Ag3 Bi1 Se4 [Amm2]
functional: SevenNet-0 (machine-learned potential)
unit cell volume: 432.1 Å³
number of formula units Z: 2